First-principles data

When a substitutionally disordered alloy of MgWxMo1−xO4 (x = 0.9) (P2/c) is calculated with hybrid DFT (HSE06), the energy of the lowest conduction band near the k-point (0, 0.34, 0) above the valence-band top is 4.67 eV, the E_c(Γ) − E_VBM is 4.77 eV and the energy of the lowest conduction band near the k-point (0.4, 0.29, 0.11) above the valence-band top is 5.03 eV.
We ran hybrid DFT (HSE06) on a substitutionally disordered alloy of (GaxAl1−x)2Se3 (x = 0.75) (Cc) and found that its energy of the lowest conduction band near the k-point (0.36, 1, −0.37) above the valence-band top is 2.58 eV and its energy gap to the conduction band edge at the zone-boundary point k = (0.5, 0.5, −0.5) is 2.70 eV.
We ran hybrid DFT (HSE06) on a substitutionally disordered alloy of GaxSc1−xTaO4 (x = 0.25) (P2/c) and found that its energy of the lowest conduction band near the k-point (0.37, 0, −0.1) above the valence-band top is 6.13 eV.